ZnNiF<sub>4</sub> in Cmmm, No. 65 | r2SCAN+U | net moment 0.00 μB per formula unit
V<sub>9</sub>FeO<sub>15</sub>F<sub>5</sub> in Amm2, No. 38 | PBE+U (remark: another spin order may be lower) | total magnetic moment 18.0 μB/formula unit